Computed values

When HfPtGa6 (space group R-3m) is calculated with r2SCAN, the Ga quadrupolar coupling constant C_Q (absolute value) is 57.5 MHz and the Ga NQR frequency ν_NQR (highest line) is 29.2 MHz.
We ran r²SCAN with HSE06 band edges on Al vacancy in La3BeAlS7 (space group P63) (remark: further charges may be stable) and found that its transition level (−/3−) above E_v is 0.59 eV and its transition level (−/3−) below E_c is 2.42 eV.
When PdAg (space group C2/m) is calculated with r2SCAN, the Fermi-level density of states is 0.35 per eV per atom.
We ran r²SCAN+DMFT at 300 K with a fixed double counting, paramagnetic on τ-Zr2Co21B6 (double counting: fixed, kelvin: 300) and found that its DMFT bandgap E_g in the PM phase is 0.0 eV.
When Na2Al2SiS6 (space group Cc) is calculated with r2SCAN, the mean atoms-in-molecules (AIM) charge on Na is 0.87 e, the mean atoms-in-molecules (AIM) charge on Al is 2.35 e, the mean atoms-in-molecules (AIM) charge on Si is 2.72 e and the mean atoms-in-molecules (AIM) charge on S is -1.53 e.
When Ga2SeS2 (space group Cc) is calculated with r2SCAN, the energy separation between the two highest valence bands is 0.76 eV.
We ran HSE06 + SOC on holes in CaMgS2 (space group R-3m) and found that its maximum S²σ/τ at 300 K for abs(S) ≥ 100 μV/K is 6.9 ×10¹⁰ W/(m K² s).
When BaNi(CO3)2 (space group R-3m) is calculated with r²SCAN+U, the cell volume per atom is 12 Å³/atom.
When K2BiPuS4 (space group P2/m) is calculated with r²SCAN+rVV10, the electron effective mass along [101] is 10 mₑ and the electron effective mass along the b axis is 28 mₑ.
When a random alloy of W0.949Hf0.051S2 (space group R3m) is calculated with r²SCAN+rVV10 (remark: The semilocal gap was 0.12 eV narrower at other k-points than at the end members' valleys, so the gap is too wide by about that), the ΔH_mix is 16.1 meV atom⁻¹, the mixing enthalpy interaction parameter is 0.994 eV per shared site, the theoretical density is 7.54 g/cc and the volume expansion relative to Vegard's rule is -0.7 %.
When La3(BO3)S3 (space group P-1) is calculated with r2SCAN, the shortest B–O distance is 1.38 Å, the shortest La–O distance is 2.41 Å and the shortest La–S distance is 2.89 Å.
We ran r2SCAN on Ti3B4 (space group Immm) (at a temperature of 300 K) and found that its median mean free path of heat-carrying phonons is 400 nm, its median group speed of heat-conducting phonon modes is 6.5 km s⁻¹ and its median relaxation time of heat-carrying phonons is 60 ps.
When a neutral Ti vacancy in Ti9SnO20 (space group C2/m) (site 4i at 0.4 0 0.4, Ti-rich) is calculated with r2SCAN, the defect formation energy without geometry optimisation is 17.59 eV and the change in total magnetic moment is 2 μB.
We ran r2SCAN on LiPuRuRh (space group F-43m) and found that its D(E_F) with spin-orbit interaction is 1.15 per eV per atom.
When Y3Mg2Pd2CuAl (space group Amm2) is calculated with r2SCAN, the per-atom electron population of the occupied Y(4d) states is 2.1, the centre of gravity of the occupied Y 4d states with respect to the Fermi energy is -2.06 eV, the per-atom electron population of the occupied Pd(4d) states is 9.3, the centre of gravity of the occupied Pd 4d states with respect to the Fermi energy is -3.49 eV, the per-atom electron population of the occupied Cu(3d) states is 9.8 and the centre of gravity of the occupied Cu 3d states with respect to the Fermi energy is -3.41 eV.
When Ga on Al's site in Ga3Al2P3S3 (space group Pmm2) is calculated with r²SCAN with HSE06 band edges, the zero-phonon line (ZPL) for electron capture at q = +1 is 2.48 eV, the reorganization energy for electron capture by the q = +1 defect is 0.59 eV, the avg. phonon energy (e⁻ capture at q = +1) is 37 meV, the lower limit of the Huang-Rhys parameter for electron capture at q = +1 is 15.7, the classical nonradiative multiphonon (NMP) barrier for electron capture in charge state +1 is 1.53 eV and the luminescence peak if a centre of charge +1 captures an electron radiatively is 1.89 eV.